Computed values

Q: What does hybrid DFT (HSE06) give for Mn2(CO3)3 (space group P1)?
A: The maximum magnitude of the atomic-sphere moment μ(Mn) is 3.40 μB.

Q: What does r2SCAN on a learned potential's paths give for migration of the W vacancy in ζ-Fe2N-type W₂C (path: the easiest that leads in all three directions)?
A: The Em (3D) is 3.16 eV.

Q: What does r2SCAN+U give for RbBaBiF₆ (space group P-6, #174)?
A: The calculated energy gap is 5.41 eV.

Task: estimate the optB88-vdW result for MgNi3C (space group Pm-3m).
Answer: formation enthalpy -0.15 eV per atom

Q: What does DFT (r2SCAN) give for TaNi₂Ga/ZnO(000-1)?
A: The specific interface energy γi is -0.26 J m-2.

Q: What does RPBE give for a (131)-oriented La₂NiRh₂ surface (space group Cmce, #64)?
A: The non-dissociative N₂ adsorption energy with the RPBE functional is -0.58 eV.

Task: estimate the r2SCAN + spin-orbit coupling result for Ag₂S (space group Cmcm, #63).
Answer: intrinsic σ/τ along the a axis at 900 K 0.0022 ×10¹⁸ per Ω m s, undoped conductivity σ along lattice vector b divided by scattering time τ at 900 K 0.0017 ×10¹⁸ per Ω m s and c-axis electrical conductivity per relaxation time σ/τ of the undoped material at 900 K 0.00091 ×10¹⁸ per Ω m s

Task: estimate the r2SCAN+rVV10 with HSE06 band edges result for F substituting for Se in Sc₂TeSe₂ (space group Immm, #71) (growth conditions most conducive to defect formation).
Answer: E_form (EF at midgap) 0.93 eV